- antifluorite Na₂O, at 10 GPa: WC (remark: doubtful) harmonic mean of the directional hole effective masses 5.602 m_0